Computed values

Formula	Symmetry	Method	Cell volume V [Å³]	Number of atoms in the cell
Rb2Na9LiO6	Pm	r2SCAN meta-GGA	266.6	18